formula & method & remark & electron barrier height [eV] & hole barrier height [eV] \\
\hline
cubic Ta (111) on top of hexagonal MoTe$_{2}$ (0001) & r2SCAN+rVV10 with HSE06 band edges & this method failed a lab check: a barrier's change between two metals on one substrate & 0.343 & 0.865 \\